Calculated properties

VCaTlF$_{6}$ in Imma, no. 74
functional: r2SCAN+U shifted to the HSE06 gap
refractive index at 589 nm (along a): 1.62
refractive index at 589 nm (along b): 1.57
refractive index at 589 nm (along c): 1.62